When GdNaCs2HF5 (I4mm, tetragonal) is calculated with r2SCAN+U, at the ground state's structure, the estimated depth of Ce³⁺'s 5d level below the conduction band is 1.20 eV.

When Al17Lu4Gd8Si3O45N3 (P1, triclinic) is calculated with r2SCAN+U, at the ground state's structure, the estimated depth of Ce³⁺'s 5d level below the conduction band is 0.35 eV.

We ran r2SCAN+U, at the ground state's structure on SnSr4O6 (R-3c, rhombohedral) and found that its estimated depth of Ce³⁺'s 5d level below the conduction band is 0.21 eV.

We ran PBEsol, at the ground state's structure on Li4La2BeSiO8 (P-42m) and found that its estimated depth of Ce³⁺'s 5d level below the conduction band is 0.82 eV.

We ran PBEsol, at the ground state's structure on Sr2Si5N8 (Pmn2_1, orthorhombic) and found that its estimated depth of Ce³⁺'s 5d level below the conduction band is 1.29 eV.

When AlLu3O6 (R-3, rhombohedral) is calculated with PBEsol, at the ground state's structure, the estimated depth of Ce³⁺'s 5d level below the conduction band is 0.34 eV.